compound & symmetry & method & remark & result \\
\hline
RuIr$_{3}$ & P4/mmm, no. 123 & PBEsol+DMFT & - & electronic heat capacity coefficient 8.992 mJ/(mol K²) \\
V$_{4}$CrSi$_{3}$ & I4/mcm, no. 140 & DFT (r2SCAN) & - & formation energy relative to the convex hull 0.0 meV per atom; atomization energy per atom 5.08 eV/atom; electronic DOS g(E$_{F}$) 0.63 per eV per atom; bare electronic specific heat coefficient γ 11.84 mJ/(mol K²); crystallographic density D$_{x}$ 5.57 g/cm^3 \\
Nb3TiCN2 & Imm2 & PBEsol+DMFT & - & electronic heat capacity coefficient 9.296 mJ/(mol K²) \\
Mg$_{16}$Al$_{12}$Sb & Cm, no. 8 & DFT (r2SCAN) & - & formation energy relative to the convex hull 50 meV per atom; atomization energy per atom 2.53 eV/atom; electronic DOS g(E$_{F}$) 0.35 per eV per atom; bare electronic specific heat coefficient γ 24.4 mJ/(mol K²); crystallographic density D$_{x}$ 2.39 g/cm^3; heat of formation with spin-orbit effects included -0.010 eV/atom \\
VMoPt$_{14}$ & Imm2, no. 44 & PBEsol+DMFT & - & electronic heat capacity coefficient 64.02 mJ/(mol K²) \\
Sr$_{2}$NiSn$_{8}$ & P4/mmm, no. 123 & DFT (r2SCAN) & - & formation energy relative to the convex hull 115 meV per atom; atomization energy per atom 3.37 eV/atom; electronic DOS g(E$_{F}$) 0.39 per eV per atom; bare electronic specific heat coefficient γ 10.2 mJ/(mol K²); crystallographic density D$_{x}$ 6.84 g/cm^3; heat of formation with spin-orbit effects included -0.252 eV/atom \\
VP$_{2}$ (vanadium diphosphide) & C2/m, no. 12 & DFT (PBEsol) & - & lowest zone-centre optic mode frequency (negative when imaginary) 220.6 1/cm; coefficient of linear expansion at 300 K averaged over the three principal axes 6.508 ppm/K; Grüneisen coefficient at a temperature of 300 K 1.252; heat capacity at constant pressure (300 K) 62.79 J/(mol K); entropy at 298.15 K 55.38 J/(mol K) \\
La$_{3}$Pd & Cmcm, no. 63 & DFT (r2SCAN) & - & formation energy relative to the convex hull 23 meV per atom; atomization energy per atom 4.40 eV/atom; electronic DOS g(E$_{F}$) 1.24 per eV per atom; bare electronic specific heat coefficient γ 11.72 mJ/(mol K²); crystallographic density D$_{x}$ 6.79 g/cm^3 \\
Mn$_{2}$VO$_{5}$ & C2/c, no. 15 & r2SCAN+U & - & vibrational entropy at 50 K 8.8 J/(mol K); vibrational entropy at 100 K 37.6 J/(mol K); vibrational entropy at 200 K 102.4 J/(mol K); vibrational entropy at 298 K 157.6 J/(mol K); vibrational entropy at 600 K 276.0 J/(mol K); vibrational entropy at 1000 K 372.8 J/(mol K) \\
La2Pt4AuP3 & P-4m2 & DFT (r2SCAN) & - & formation energy relative to the convex hull 178 meV per atom; atomization energy per atom 5.38 eV/atom; electronic DOS g(E$_{F}$) 0.50 per eV per atom; bare electronic specific heat coefficient γ 11.7 mJ/(mol K²); crystallographic density D$_{x}$ 11.91 g/cm^3; heat of formation with spin-orbit effects included -0.948 eV/atom \\
LaZr$_{2}$Si$_{4}$ & Immm, no. 71 & DFT (r2SCAN) & - & formation energy relative to the convex hull 98 meV per atom; atomization energy per atom 5.62 eV/atom; electronic DOS g(E$_{F}$) 0.39 per eV per atom; bare electronic specific heat coefficient γ 6.44 mJ/(mol K²); crystallographic density D$_{x}$ 5.35 g/cm^3 \\
La$_{5}$S$_{6}$ & C2/m, no. 12 & r2SCAN+rVV10 & - & formation energy relative to the convex hull 62 meV per atom; atomization energy per atom 6.04 eV/atom; electronic DOS g(E$_{F}$) 0.47 per eV per atom; bare electronic specific heat coefficient γ 12.2 mJ/(mol K²); crystallographic density D$_{x}$ 4.89 g/cm^3 \\
AuGaSn & F-43m, no. 216 & DFT (r2SCAN) & - & formation energy relative to the convex hull 51 meV per atom; atomization energy per atom 3.29 eV/atom; electronic DOS g(E$_{F}$) 0.30 per eV per atom; bare electronic specific heat coefficient γ 2.13 mJ/(mol K²); crystallographic density D$_{x}$ 9.66 g/cm^3; heat of formation with spin-orbit effects included -0.131 eV/atom \\
As–Te–Se–S glass (17 at.% As, 13 at.% Te, 58 at.% Se and 12 at.% S) & - & r2SCAN+rVV10 & a learned potential made the glass & S$_{vib}$(300 K) 5.21 k_B per atom; E$_{ZPE}$ 25.8 meV per atom \\
LaNiGe$_{2}$ & Cmcm, no. 63 & DFT (r2SCAN) & - & formation energy relative to the convex hull 0.0 meV per atom; atomization energy per atom 4.90 eV/atom; electronic DOS g(E$_{F}$) 0.45 per eV per atom; bare electronic specific heat coefficient γ 4.24 mJ/(mol K²); crystallographic density D$_{x}$ 7.36 g/cm^3 \\
Co$_{2}$AlSi & Fm-3m, no. 225 & PBEsol+DMFT & - & electronic heat capacity coefficient 22.068 mJ/(mol K²) \\